Computed values

- Cs2HgSnS4 [C2, #5]: TPSSh computed E_gap 2.73 eV
- La2MnN3 [Immm, #71]: r²SCAN conduction-band effective mass 0.93 m0
- C7H5AgN2 [P2_1/c, #14]: r²SCAN+rVV10 G 8.6 GPa, Young's modulus 22.9 GPa, Poisson ratio 0.33, calculated density 2.52 g/cm^3, bulk modulus B 16.7 GPa, universal elastic anisotropy index 12
- CaRhIrP2 [C2/m]: r²SCAN Fermi-level density of states g(EF) in the presence of SOC 0.39 per eV per atom, binding energy per atom relative to free atoms (SOC included) 5.06 eV per atom
- γ-ZrNiH3: r²SCAN interband part of Im ε(ω) at a photon energy of 0.5 eV 23, interband part of Im ε(ω) at a photon energy of 0.75 eV 19, interband part of Im ε(ω) at a photon energy of 1 eV 13, interband part of Im ε(ω) at a photon energy of 1.25 eV 16, interband part of Im ε(ω) at a photon energy of 1.5 eV 14, interband part of Im ε(ω) at a photon energy of 2 eV 13
- CaYV2O6 [Pc, #7]: r²SCAN+U largest sphere-integrated spin magnetic moment 1.40 μB, mean spin splitting ⟨ΔEs⟩ of the filled bands (topmost 1 eV) 0.047 eV, average spin splitting in the lowest 1 eV of unoccupied states 0.030 eV, stabilization energy of the best altermagnetic state over the best competing magnetic state 7.3 meV per magnetic atom
- KLi2Sb3S6 [C2/m]: r²SCAN E_above_hull 70 meV/atom, cohesive energy per atom 3.19 eV per atom, calculated density 3.62 g/cm^3, formation enthalpy with spin-orbit coupling -0.738 eV per atom
- CoNiGe [Pnma, #62]: r²SCAN largest sphere-integrated spin magnetic moment 1.10 μB, stabilization energy of the best altermagnetic state over the best competing magnetic state -31 meV per magnetic atom
- CrB-type VB: AM05 density of states within about 0.2 eV of the Fermi energy 0.306 states/eV per atom, avg. Fermi velocity vF 4.035 10⁵ m/s
- stillwellite-type PrGeBO5 [P3_1, #144]: r²SCAN G 71.0 GPa, Young's modulus 184 GPa, Poisson ratio 0.29, calculated density 5.28 g/cm^3, bulk modulus B 148 GPa, universal elastic anisotropy index 0.09
- Zr6NiS2 [P-62m]: r²SCAN Vzz(Ni) 2.34 ×10²¹ V/m², Ni quadrupolar asymmetry parameter ηQ 0.00, unsigned quadrupole coupling constant (QCC) of Ni 9.15 MHz, highest pure quadrupole resonance frequency of nickel 4.58 MHz, Vzz(S) -1.54 ×10²¹ V/m², S quadrupolar asymmetry parameter ηQ 0.00
- K2TlZn2F7 [I4/mmm, #139]: r²SCAN E_above_hull 22 meV/atom, cohesive energy per atom 3.73 eV per atom, calculated density 5.11 g/cm^3, formation enthalpy with spin-orbit coupling -2.639 eV per atom
- Ta4AlSi [P4/mcc], Mo substituting for Ta, 1 in 16: HSE density of states within about 0.4 eV of the Fermi energy 0.452 states/eV per atom
- Mg(ClO4)2·4H2O [C2/m, #12]: r²SCAN+rVV10 unsigned quadrupole coupling constant (QCC) of Cl 2.95 MHz, highest pure quadrupole resonance frequency of chlorine 1.52 MHz
- I41/amd YSi2(001) on F-43m GaSb(100): r²SCAN+rVV10 minimum distance across the interface d_min 2.51 Å
- LiNi2P2 [I4/mmm, #139]: r²SCAN wavenumber of the lowest-lying optical phonon at the Brillouin zone centre (negative if imaginary) 168.1 cm-1